First-principles data

compound, symmetry, method, average volume per atom [Å3/atom]
AlCuNi, Imma, DFT (PBEsol), 12.3
Lu5Sn3O, I4/mcm, r2SCAN+rVV10, 23.5